- Sc3C (R-3c): SevenNet-0 (machine-learned potential) enthalpy of formation -0.48 eV atom⁻¹
- NiCoB (Fmmm, #69): r²SCAN+SOC Ni orbital moment for magnetization along the b axis 0.008 μ_B, μ_orb of Ni (spins ∥ c) 0.005 μ_B